Simulation summary

Calculations on Al11SiZr4 (Pmmm) with DFT-r2SCAN yield a formation energy relative to the convex hull of 20 meV per atom, a cohesive energy Ec of 4.69 eV/atom, a total density of states (TDOS) at EF of 0.29 per eV per atom, a band value of the electronic specific heat coefficient of 10.9 mJ/(mol K²) and a ρ_calc of 4.21 g/cm³.
Calculations on BSe3Te4Y8 (R-3m) with r2SCAN+rVV10 yield a formation energy relative to the convex hull of 5 meV per atom, a cohesive energy Ec of 5.37 eV/atom, a total density of states (TDOS) at EF of 0.34 per eV per atom, a band value of the electronic specific heat coefficient of 12.6 mJ/(mol K²), a ρ_calc of 5.90 g/cm³ and a DFT+SOC formation energy of -1.669 eV/atom.